Calculations on Rb2LiSbCl6(111) in Fm-3m with r²SCAN (remark: may be polar) yield a surface formation energy of 0.34 J/m^2.
With HSE06, we obtain for Zr5Mo(101) in P4/mmm (12.7 Å film) (remark: doubtful: it includes the strain energy of another functional's geometry) a surface formation energy of 1.81 J/m^2.
Calculations on Ta5Rh4Pt(101) in P4/mmm (8.4 Å film) with r²SCAN yield a surface formation energy of 2.77 J/m^2.
Calculations on KBa2Al2F11(103) in I4/mmm with r²SCAN yield a surface formation energy of 0.43 J/m^2.
Calculations on the (11-20) surface of CrZrCN in R3m (9.4 Å film) with r²SCAN (remark: not the ground state; doubtful: it includes the strain energy of another functional's geometry) yield a surface formation energy of 3.20 J/m^2.
With r²SCAN, we obtain for strontium gallate(100) in Pnma a surface formation energy of 1.04 J/m^2.
With r²SCAN, we obtain for PdAgAu2(101) in P4/mmm a surface formation energy of 1.23 J/m^2.
Calculations on AgCr2Te4(311) in Fd-3m with r²SCAN yield a surface formation energy of 0.50 J/m^2.
Calculations on ZnSc4Ge3O4(102) in P-4m2 with PBEsol yield a surface formation energy of 0.95 J/m^2.
Calculations on Ti4CN2(012) in Cmcm with r²SCAN+rVV10 yield a surface formation energy of 2.45 J/m^2.
Calculations on MnCoZn2(100) in I4/mmm with r²SCAN yield a surface formation energy of 1.69 J/m^2.
Calculations on the (111) surface of MgIrSb in F-43m with r²SCAN yield a surface formation energy of 0.94 J/m^2.
With MACE-MPA-0 (machine-learned potential), we obtain for Cs2TcBr6(110) in Fm-3m (14.8 Å film) a surface formation energy of 0.07 J/m^2.
Calculations on BaAuBiSe3(001) in P2_1/m (9.1 Å film) with WC (remark: doubtful: it includes the strain energy of another functional's geometry) yield a surface formation energy of 0.31 J/m^2.
With r²SCAN+rVV10, we obtain for Co2Pt3Ni(0001) in P-3m1 (19.3 Å film) a surface formation energy of 1.57 J/m^2.
With r²SCAN, we obtain for Ba4ZnGa12Ge4P6(110) in I-43m a surface formation energy of 0.79 J/m^2.